DFT results

r²SCAN-L predicts that K2N4TiW (I-4, #82) has a unit cell volume (Z = 2) of 278.0 Å³ and a volume per atom of 17.37 Å³. PET-OMat-S (machine-learned potential) predicts that AlN4Sc3 (R-3m, #166) has a unit-cell volume (hexagonal axes) of 258.2 Å³ and a number of formula units Z of 3. PBEsol gives Ti2MoP2 (P4/mbm) a unit cell volume (Z = 2) of 137.6 Å³ and a volume per atom of 13.76 Å³. GFN1-xTB (tight binding) gives GaAlP2 (P3m1) a volume of the unit cell of 175.6 Å³ and a number of atoms in the cell of 8.